GaBN2 (P-4m2, No. 115) (uniaxial strain ∥ [110]: -1%) was studied in B1WC, where its calculated E_g equals 4.20 eV.